## In3La2Sr (P4/mmm)
r2SCAN meta-GGA results
Sr 4d PDOS at EF (states/eV/Sr atom): 0.39
La 5d PDOS at EF (states/eV/La atom): 0.77
La 4f PDOS at EF (states/eV/La atom): 0.075
In 5s PDOS at EF (states/eV/In atom): 0.041
In 5p PDOS at EF (states/eV/In atom): 0.33

## Fe3SrBa2O9 (P-3m1)
HISS results
calculated band gap: 0.00 eV